First-principles data

When La2Ir3ZnAs4 (P-4m2) is calculated with r²SCAN, the ΔE_f is -0.9 eV atom⁻¹.

We ran mBEEF on Pb₂TiSnO₆ (P4mm) and found that its ΔE_f is -2.0 eV atom⁻¹.

When AgGa₃P₂Te₂ (P4̄m2) is calculated with r2SCAN+rVV10, the ΔE_f is -0.3 eV atom⁻¹.

When NiPd₃Se (P2₁) is calculated with r²SCAN, the ΔE_f is -0.1 eV atom⁻¹.

When Pt₂S₂SeTe (P1) (P1-type order, 50% pairs of dissimilar atoms) is calculated with rev-vdW-DF2, the ΔE_f is -0.4 eV atom⁻¹.

When CoSi₂ (I4/mcm) is calculated with RPA@r2SCAN, the ΔE_f is -0.2 eV atom⁻¹. As measured, CoSi2 (Fm-3m) has a formation enthalpy of -24.6 kcal/mol, or -0.356 eV/atom (298 K).

We ran r²SCAN on LaCdSnH (P4/nmm) and found that its ΔE_f is -0.7 eV atom⁻¹.

When Ca₆MoWO₁₂ (R3̄) is calculated with HSE, the ΔE_f is -2.8 eV atom⁻¹.

When CaNi4Cu8 (I4/mmm) is calculated with r²SCAN, the ΔE_f is 0.0 eV atom⁻¹.

We ran HSE on Al₃BN₄ (P1) (spin-paired calculation) and found that its ΔE_f is -1.3 eV atom⁻¹.

When Li₂BeO₂ (I4̄2d) is calculated with PBE0, the ΔE_f is -2.3 eV atom⁻¹.

We ran r2SCAN+D3 on NdTe₂ (P4/nmm) and found that its ΔE_f is -1.5 eV atom⁻¹.

We ran DFT-LDA on ZnN₆ (C2) (remark: doubtful: it includes the strain energy of another functional's geometry) and found that its ΔE_f is 0.1 eV atom⁻¹. Experiment gives ZnN6 (phase not stated) a formation enthalpy of 52 kcal/mol (298.15 K).

When C4H5NO4S (P-1) is calculated with BEEF-vdW (remark: doubtful: it includes the strain energy of another functional's geometry), the ΔE_f is -0.5 eV atom⁻¹.

When In₂Ga₃As₄P (Cm) is calculated with GGA-PBEsol, the ΔE_f is -0.3 eV atom⁻¹.

We ran HSE on CsLiZnTe2 (I-4m2) (remark: doubtful: it includes the strain energy of another functional's geometry) and found that its ΔE_f is -1.0 eV atom⁻¹.